Formula	Symmetry	Functional	Site moments (Mn) [μB]
Bi1 La1 Mn2 O6	Pmc2$_1$	r2SCAN+U	3.37